Calculated properties

## amorphous Ta56Si29Hf15 oxide
r²SCAN with HSE06's shift results
remark: a learned potential made the glass
computed optical band gap (Tauc): 4.936 eV
n at 633 nm: 1.899